Q: What does r2SCAN+U+rVV10 give for Br6 K1 Mn1 Tl2 [P1̄]?
A: The sizes of spin moments (with spin-orbit coupling, Mn) is 4.01 μB and the net spin moment (with spin-orbit coupling) is 4.01 μB per formula unit.